Calculated properties

Calculations on cobalt replacing magnesium (CoMg) in MgGeTeO₆ (P3̄1c) (in equilibrium with the host's decomposition products) with r2SCAN with HSE06 band edges yield a formation energy with Fermi level at valence band top (charge -1) of 5.65 eV.

Calculations on nitrogen replacing oxygen (NO) in Ga₂SrO₄ (P2₁/c) (4e site, x = 0.15, y = 0.24, z = 0.08, in the growth limit that most favours the defect) with r2SCAN with HSE06 band edges yield a formation energy with Fermi level at valence band top (charge +3) of -0.76 eV, a formation energy with Fermi level at valence band top (charge 0) of 2.29 eV and a formation energy with Fermi level at valence band top (charge -1) of 5.28 eV.

With r2SCAN with HSE06 band edges, we obtain for a zirconium vacancy defect (VZr) in Ti₄ZrPb₅O₁₅ (Cmm2) (at the chemical potential limit most favorable to the defect) (remark: further charges may be stable) a formation energy with Fermi level at valence band top (charge +4) of 4.49 eV, a formation energy with Fermi level at valence band top (charge +3) of 4.01 eV, a formation energy with Fermi level at valence band top (charge +2) of 4.33 eV, a formation energy with Fermi level at valence band top (charge +1) of 4.68 eV, a formation energy with Fermi level at valence band top (charge 0) of 4.84 eV and a formation energy with Fermi level at valence band top (charge -1) of 5.78 eV.

Calculations on fluorine replacing oxygen (FO) in Al₃GaO₆ (R3̄) (18f (0.0, 0.31, 0.13), growth conditions giving the lowest defect formation energy) with r2SCAN with HSE06 band edges (remark: further charges may be stable) yield a formation energy with Fermi level at valence band top (charge +1) of -2.95 eV, a formation energy with Fermi level at valence band top (charge 0) of 2.91 eV and a formation energy with Fermi level at valence band top (charge -1) of 10.30 eV.

Calculations on nitrogen replacing oxygen (NO) in Bi₂BaB₄O₁₀ (P2₁/c) (4e site, x = 0.13, y = 0.66, z = 0.4, in the growth limit that most favours the defect) with r2SCAN with HSE06 band edges (remark: further charges may be stable) yield a formation energy with Fermi level at valence band top (charge 0) of 3.45 eV and a formation energy with Fermi level at valence band top (charge -1) of 5.27 eV.

Calculations on a germanium vacancy defect (VGe) in MgCaGe (Pnma) (at the chemical potential limit most favorable to the defect) with r2SCAN with HSE06 band edges (remark: further charges may be stable) yield a formation energy with Fermi level at valence band top (charge +2) of 1.34 eV and a formation energy with Fermi level at valence band top (charge +1) of 1.27 eV.

With r2SCAN+rVV10 with HSE06 band edges, we obtain for N vacancy in C12H16CaK2N12O16 (C2/m) (site 4g at 0 0.15 0, in equilibrium with the phases into which the crystal would decompose) (remark: further charges may be stable) a formation energy with Fermi level at valence band top (charge +1) of -1.10 eV, a formation energy with Fermi level at valence band top (charge 0) of 1.95 eV and a formation energy with Fermi level at valence band top (charge -1) of 6.92 eV.

With r2SCAN with HSE06 band edges, we obtain for antisite silver on the indium sublattice (AgIn) in orthorhombic InAgS₂ (at the chemical potential limit most favorable to the defect) a formation energy with Fermi level at valence band top (charge -1) of 1.89 eV and a formation energy with Fermi level at valence band top (charge -2) of 3.23 eV.

With r2SCAN with HSE06 band edges, we obtain for cobalt replacing palladium (CoPd) in PdSO₄ (C2/c) (at the chemical potential limit most favorable to the defect) (remark: further charges may be stable) a formation energy with Fermi level at valence band top (charge 0) of 0.53 eV and a formation energy with Fermi level at valence band top (charge -1) of 4.47 eV.

With r2SCAN with HSE06 band edges, we obtain for nitrogen replacing sulfur (NS) in Al₂Ag₂TeS₃ (C2) (2b site (0, 0.74, 0.5), under growth conditions most favorable to the defect) a formation energy with Fermi level at valence band top (charge 0) of 3.22 eV and a formation energy with Fermi level at valence band top (charge -1) of 3.44 eV.

With r2SCAN with HSE06 band edges, we obtain for molybdenum replacing arsenic (MoAs) in AgSnO₅As (C2/c) (in equilibrium with the host's decomposition products) (remark: further charges may be stable) a formation energy with Fermi level at valence band top (charge +1) of -0.50 eV and a formation energy with Fermi level at valence band top (charge 0) of 1.50 eV.

Calculations on antisite neodymium on the rubidium sublattice (NdRb) in Mo₂NdRbO₈ (Pbcn) (at the chemical potential limit most favorable to the defect) with r2SCAN with HSE06 band edges yield a formation energy with Fermi level at valence band top (charge +2) of -6.22 eV and a formation energy with Fermi level at valence band top (charge +1) of -1.94 eV.

Calculations on magnesium replacing lanthanum (MgLa) in Zn₂YLaAs₂O₂ (P4mm) (at the chemical potential limit most favorable to the defect) with r2SCAN with HSE06 band edges yield a formation energy with Fermi level at valence band top (charge 0) of 1.32 eV and a formation energy with Fermi level at valence band top (charge -1) of 1.33 eV.

With r2SCAN with HSE06 band edges, we obtain for chlorine replacing oxygen (ClO) in MgSeO₃ (Pnma) (8d (0.18, 0.08, 0.36), at the defect's most favourable chemical potentials) a formation energy with Fermi level at valence band top (charge +1) of 0.31 eV, a formation energy with Fermi level at valence band top (charge 0) of 3.23 eV and a formation energy with Fermi level at valence band top (charge -1) of 7.32 eV.

With r2SCAN with HSE06 band edges, we obtain for antisite copper on the niobium sublattice (CuNb) in sulvanite NbCu₃S₄ (at the chemical potential limit most favorable to the defect) a formation energy with Fermi level at valence band top (charge -1) of 2.63 eV, a formation energy with Fermi level at valence band top (charge -2) of 4.85 eV and a formation energy with Fermi level at valence band top (charge -3) of 7.86 eV.

With r2SCAN+rVV10 with HSE06 band edges, we obtain for arsenic replacing selenium (AsSe) in RbBSe₃ (P2₁/c) (4e site, x = 0.44, y = 0.68, z = 0.68, in the growth limit that most favours the defect) a formation energy with Fermi level at valence band top (charge +1) of 0.40 eV, a formation energy with Fermi level at valence band top (charge 0) of 0.92 eV and a formation energy with Fermi level at valence band top (charge -1) of 1.80 eV.